| Crystal | Symmetry | Case | Method | Result |
|---|---|---|---|---|
| MnNb3S6 | P6322 | (0001) surface | RPBE | adsorption energy of N by RPBE 1.03 eV |
| cesium lead gallium selenide CsPbGaSe3 | Cmcm, no. 63 | - | r2SCAN+rVV10 | energy above hull 73 meV/atom; cohesive energy 3.44 eV/atom; density 5.51 g/cm³; formation energy with spin-orbit coupling -0.900 eV/atom |